First-principles data

1. SrCa2Cu2N3 [I4/mmm]: r2SCAN (remark: the magnetic order is undecided) total spin moment per formula unit 0.00 μB
2. TiCrCN [P4/mmm]: revPBE (remark: not the ground state) total spin moment per formula unit 2.40 μB
3. Nb7O8 [Cmmm]: r2SCAN total spin moment per formula unit 0.00 μB
4. Cu2BeSiS4 [I-4]: r2SCAN+rVV10 total spin moment per formula unit 0.00 μB
5. FeIr3 [P-6m2]: r2SCAN total spin moment per formula unit 0.00 μB
6. Cu2MgSiS4 [I-42m]: r2SCANh total spin moment per formula unit 0.00 μB
7. CaNpF6 [Fm-3m]: r2SCAN+U total spin moment per formula unit 3.00 μB
8. PbThO3 [P4/nmm]: r2SCAN total spin moment per formula unit 0.00 μB
9. Cr2SeO4F2 [C2/c]: r2SCAN total spin moment per formula unit 0.00 μB
10. Ti4Mn3Pd [P4/mmm]: LDA total spin moment per formula unit 0.38 μB
11. MgHfAu4 [C2/m]: r2SCAN total spin moment per formula unit 0.00 μB
12. Cs2SiF6 [Fm-3m]: r2SCAN total spin moment per formula unit 0.00 μB
13. CoNiCu2 [R-3m]: TM (remark: another spin order may be lower) total spin moment per formula unit 1.90 μB
14. La3Si2 [P4/mbm]: r2SCAN (remark: the magnetic order is undecided) total spin moment per formula unit 0.73 μB
15. K2MnInBr6 [P-1]: r2SCAN+U+rVV10 total spin moment per formula unit 0.00 μB
16. CoNi3 [P63/mmc]: PBEsol total spin moment per formula unit 3.70 μB